First-principles data

compound & symmetry & method & result & measured \\
\hline
MgPd$_{2}$In$_{2}$ & P4/mbm, tetragonal & r²SCAN & energy above hull (E$_{hull}$) 59 meV atom⁻¹; cohesive energy per atom 3.50 eV per atom; DOS(E$_{F}$) 0.21 per eV per atom; unenhanced Sommerfeld coefficient γ 2.40 mJ/(mol K²); density ρ 8.33 g/cm³ & - \\
GaSn$_{2}$Ge & I$\bar{4}$2d, tetragonal & r²SCAN & energy above hull (E$_{hull}$) 97 meV atom⁻¹; cohesive energy per atom 3.21 eV per atom; DOS(E$_{F}$) 0.51 per eV per atom; unenhanced Sommerfeld coefficient γ 4.84 mJ/(mol K²); density ρ 5.44 g/cm³; formation energy with SOC 0.095 eV per atom & - \\
Hf$_{4}$RuRh$_{3}$ & P4/mmm, tetragonal & r²SCAN & energy above hull (E$_{hull}$) 57 meV atom⁻¹; cohesive energy per atom 6.88 eV per atom; DOS(E$_{F}$) 0.78 per eV per atom; unenhanced Sommerfeld coefficient γ 14.64 mJ/(mol K²); density ρ 13.63 g/cm³; formation energy with SOC -0.876 eV per atom & - \\
Ce3NdPm2N6 & C2/m & r²SCAN & energy above hull (E$_{hull}$) 0.0 meV atom⁻¹; DOS(E$_{F}$) 0.52 per eV per atom; unenhanced Sommerfeld coefficient γ 14.6 mJ/(mol K²); density ρ 7.89 g/cm³; net magnetic moment excluding the Nd and Pm 4f moments 0.00 μB per formula unit & - \\
Pd8PtBi2 & Immm & r²SCAN & energy above hull (E$_{hull}$) 21 meV atom⁻¹; cohesive energy per atom 4.09 eV per atom; DOS(E$_{F}$) 0.67 per eV per atom; unenhanced Sommerfeld coefficient γ 17.3 mJ/(mol K²); density ρ 12.81 g/cm³; formation energy with SOC -0.133 eV per atom & - \\
Ti$_{3}$NiC & Cmcm, orthorhombic & r²SCAN & energy above hull (E$_{hull}$) 18 meV atom⁻¹; cohesive energy per atom 5.87 eV per atom; DOS(E$_{F}$) 0.66 per eV per atom; unenhanced Sommerfeld coefficient γ 7.85 mJ/(mol K²); density ρ 5.41 g/cm³ & - \\
MgPd$_{3}$Zn$_{2}$ & P4/mmm, tetragonal & r²SCAN & energy above hull (E$_{hull}$) 8 meV atom⁻¹; cohesive energy per atom 3.46 eV per atom; DOS(E$_{F}$) 0.22 per eV per atom; unenhanced Sommerfeld coefficient γ 3.12 mJ/(mol K²); density ρ 9.05 g/cm³ & - \\
Mg$_{6}$Ir$_{5}$Zn & Cmmm, orthorhombic & r²SCAN & energy above hull (E$_{hull}$) 76 meV atom⁻¹; cohesive energy per atom 4.27 eV per atom; DOS(E$_{F}$) 0.39 per eV per atom; unenhanced Sommerfeld coefficient γ 11.0 mJ/(mol K²); density ρ 10.84 g/cm³; formation energy with SOC -0.303 eV per atom & - \\
CuCoTiS$_{4}$ & Imma, orthorhombic & r²SCAN & energy above hull (E$_{hull}$) 32 meV atom⁻¹; cohesive energy per atom 4.49 eV per atom; DOS(E$_{F}$) 0.03 per eV per atom; unenhanced Sommerfeld coefficient γ 0.56 mJ/(mol K²); density ρ 4.29 g/cm³ & - \\
GdPd & Cmcm & r²SCAN & energy above hull (E$_{hull}$) 0.0 meV atom⁻¹; cohesive energy per atom 4.91 eV per atom; DOS(E$_{F}$) 0.66 per eV per atom; unenhanced Sommerfeld coefficient γ 3.12 mJ/(mol K²); density ρ 9.58 g/cm³ & - \\
TaNi5 & Cmmm & r²SCAN & energy above hull (E$_{hull}$) 28 meV atom⁻¹; cohesive energy per atom 5.40 eV per atom; DOS(E$_{F}$) 0.72 per eV per atom; unenhanced Sommerfeld coefficient γ 10.20 mJ/(mol K²); density ρ 11.43 g/cm³; formation energy with SOC -0.203 eV per atom & - \\
BaRuAgP & P4/nmm, tetragonal & r²SCAN & energy above hull (E$_{hull}$) 51 meV atom⁻¹; cohesive energy per atom 4.38 eV per atom; DOS(E$_{F}$) 0.46 per eV per atom; unenhanced Sommerfeld coefficient γ 4.36 mJ/(mol K²); density ρ 6.67 g/cm³ & - \\
Sc$_{4}$Pt$_{2}$CuAu & R$\bar{3}$m, rhombohedral & r²SCAN & energy above hull (E$_{hull}$) 17 meV atom⁻¹; cohesive energy per atom 5.30 eV per atom; DOS(E$_{F}$) 0.62 per eV per atom; unenhanced Sommerfeld coefficient γ 11.60 mJ/(mol K²); density ρ 9.61 g/cm³; formation energy with SOC -0.958 eV per atom & - \\
Ag5NpO5 & C2/m & r²SCAN & energy above hull (E$_{hull}$) 78 meV atom⁻¹; cohesive energy per atom 4.10 eV per atom; DOS(E$_{F}$) 0.012 per eV per atom; unenhanced Sommerfeld coefficient γ 0.3 mJ/(mol K²); density ρ 8.97 g/cm³; formation energy with SOC -1.143 eV per atom & - \\
Ba2Zn3Al4Si & P-4m2 & r²SCAN & energy above hull (E$_{hull}$) 46 meV atom⁻¹; cohesive energy per atom 3.02 eV per atom; DOS(E$_{F}$) 0.32 per eV per atom; unenhanced Sommerfeld coefficient γ 7.5 mJ/(mol K²); density ρ 4.56 g/cm³ & - \\
PaFeNiH6 & P-6m2 & r²SCAN & energy above hull (E$_{hull}$) 51 meV atom⁻¹; cohesive energy per atom 3.53 eV per atom; DOS(E$_{F}$) 0.26 per eV per atom; unenhanced Sommerfeld coefficient γ 5.58 mJ/(mol K²); density ρ 8.64 g/cm³; formation energy with SOC -0.231 eV per atom & - \\
Ba2FeSnO6 & #123 & r²SCAN+U & energy above hull (E$_{hull}$) 41 meV atom⁻¹; DOS(E$_{F}$) 0.10 per eV per atom; unenhanced Sommerfeld coefficient γ 2.4 mJ/(mol K²); density ρ 6.81 g/cm³; formation energy with SOC -2.336 eV per atom & - \\
CaNi$_{6}$In$_{6}$ & Immm, orthorhombic & r²SCAN & energy above hull (E$_{hull}$) 45 meV atom⁻¹; cohesive energy per atom 3.64 eV per atom; DOS(E$_{F}$) 0.59 per eV per atom; unenhanced Sommerfeld coefficient γ 18.1 mJ/(mol K²); density ρ 8.42 g/cm³ & - \\
PtCr$_{2}$O$_{6}$ & Pnnm, orthorhombic & r²SCAN+U & energy above hull (E$_{hull}$) 63 meV atom⁻¹; DOS(E$_{F}$) 0.15 per eV per atom; unenhanced Sommerfeld coefficient γ 3.06 mJ/(mol K²); density ρ 6.98 g/cm³; formation energy with SOC -1.582 eV per atom & - \\
Ag3Al & Pmmn & r²SCAN & energy above hull (E$_{hull}$) 29 meV atom⁻¹; cohesive energy per atom 3.08 eV per atom; DOS(E$_{F}$) 0.30 per eV per atom; unenhanced Sommerfeld coefficient γ 2.84 mJ/(mol K²); density ρ 8.75 g/cm³ & Ag3Al (Mn type (cP20), P4332): density = 8.7 g/cm³ \\
MnAu & P4/mmm & r²SCAN & energy above hull (E$_{hull}$) 0.0 meV atom⁻¹; cohesive energy per atom 3.67 eV per atom; DOS(E$_{F}$) 0.34 per eV per atom; unenhanced Sommerfeld coefficient γ 1.62 mJ/(mol K²); density ρ 12.71 g/cm³; formation energy with SOC -0.362 eV per atom & - \\
La$_{5}$RhIn$_{2}$ & Pbam, orthorhombic & r²SCAN & energy above hull (E$_{hull}$) 9 meV atom⁻¹; cohesive energy per atom 4.32 eV per atom; DOS(E$_{F}$) 0.94 per eV per atom; unenhanced Sommerfeld coefficient γ 17.68 mJ/(mol K²); density ρ 6.61 g/cm³ & - \\
La$_{2}$ScNiIr$_{2}$Sn$_{3}$ & Amm2, orthorhombic & r²SCAN & energy above hull (E$_{hull}$) 97 meV atom⁻¹; cohesive energy per atom 5.26 eV per atom; DOS(E$_{F}$) 0.46 per eV per atom; unenhanced Sommerfeld coefficient γ 9.72 mJ/(mol K²); density ρ 9.63 g/cm³; formation energy with SOC -0.746 eV per atom & - \\
Yb$_{2}$CoIr$_{3}$ & R$\bar{3}$m, rhombohedral & r²SCAN & energy above hull (E$_{hull}$) 0.0 meV atom⁻¹; cohesive energy per atom 5.64 eV per atom; DOS(E$_{F}$) 1.67 per eV per atom; unenhanced Sommerfeld coefficient γ 23.58 mJ/(mol K²); density ρ 16.07 g/cm³; formation energy with SOC -0.660 eV per atom & - \\
Ta$_{3}$Ir & Pm$\bar{3}$n, cubic & r²SCAN & energy above hull (E$_{hull}$) 0.0 meV atom⁻¹; cohesive energy per atom 8.29 eV per atom; DOS(E$_{F}$) 0.30 per eV per atom; unenhanced Sommerfeld coefficient γ 2.80 mJ/(mol K²); density ρ 17.98 g/cm³; formation energy with SOC -0.567 eV per atom & - \\
Ti$_{2}$CrRh & P4/mmm, tetragonal & r²SCAN & energy above hull (E$_{hull}$) 30 meV atom⁻¹; cohesive energy per atom 5.04 eV per atom; DOS(E$_{F}$) 0.49 per eV per atom; unenhanced Sommerfeld coefficient γ 4.64 mJ/(mol K²); density ρ 7.25 g/cm³ & - \\
Ba$_{4}$HfNb$_{9}$O$_{18}$ & P4/mmm, tetragonal & r²SCAN & energy above hull (E$_{hull}$) 1 meV atom⁻¹; cohesive energy per atom 6.76 eV per atom; DOS(E$_{F}$) 0.14 per eV per atom; unenhanced Sommerfeld coefficient γ 10.9 mJ/(mol K²); density ρ 7.13 g/cm³; formation energy with SOC -2.896 eV per atom & - \\
PtIr$_{2}$Te$_{6}$ & C2/m, monoclinic & r²SCAN+rVV10 & energy above hull (E$_{hull}$) 66 meV atom⁻¹; cohesive energy per atom 4.35 eV per atom; DOS(E$_{F}$) 0.32 per eV per atom; unenhanced Sommerfeld coefficient γ 6.84 mJ/(mol K²); density ρ 10.1 g/cm³; formation energy with SOC -0.293 eV per atom & - \\
Pd3B & Pnma & r²SCAN & energy above hull (E$_{hull}$) 0.0 meV atom⁻¹; cohesive energy per atom 4.89 eV per atom; DOS(E$_{F}$) 0.36 per eV per atom; unenhanced Sommerfeld coefficient γ 3.40 mJ/(mol K²); density ρ 10.78 g/cm³ & density = 10.925 g/cm³ (X-ray) \\
BaPd9Ge2 & I41/amd & r²SCAN & energy above hull (E$_{hull}$) 0.0 meV atom⁻¹; cohesive energy per atom 4.36 eV per atom; DOS(E$_{F}$) 0.35 per eV per atom; unenhanced Sommerfeld coefficient γ 9.8 mJ/(mol K²); density ρ 10.06 g/cm³ & - \\
MnCu$_{7}$Zn$_{4}$ & P$\bar{1}$, triclinic & r²SCAN & energy above hull (E$_{hull}$) 23 meV atom⁻¹; cohesive energy per atom 3.11 eV per atom; DOS(E$_{F}$) 0.27 per eV per atom; unenhanced Sommerfeld coefficient γ 7.6 mJ/(mol K²); density ρ 8.50 g/cm³ & - \\
Ti$_{2}$Pd$_{5}$Cu & I4/mmm, tetragonal & r²SCAN & energy above hull (E$_{hull}$) 73 meV atom⁻¹; cohesive energy per atom 4.74 eV per atom; DOS(E$_{F}$) 0.64 per eV per atom; unenhanced Sommerfeld coefficient γ 12.08 mJ/(mol K²); density ρ 9.89 g/cm³ & - \\